Simulation summary

When ordered YAs0.25P0.75 (Cmmm) is calculated with r²SCAN, the Re ε_r at 633 nm wavelength is 7.9 and the imaginary part of the relative permittivity at 633 nm is 10.